Computed values

At the r²SCAN+rVV10 level, tetragonal NbAs (001) with a cubic TiC (100) overlayer shows a shortest interatomic distance across the interface of 2.12 angstrom.